Simulation summary

According to r2SCAN+D3, IrSn$_{2}$ (Fm$\bar{3}$m) has an E$_{f}$ of -0.3 eV atom⁻¹.
At the r2SCAN level, BaGe$_{2}$O$_{5}$ (C2/c) shows an E$_{f}$ of -2.2 eV atom⁻¹.
According to r2SCAN+rVV10, ZnGaSbTe (Pmn2$_{1}$) (treated as non-magnetic) has an E$_{f}$ of -0.4 eV atom⁻¹.
At the r2SCAN level, CdZn$_{4}$O$_{5}$ (C2/m) shows an E$_{f}$ of -1.4 eV atom⁻¹.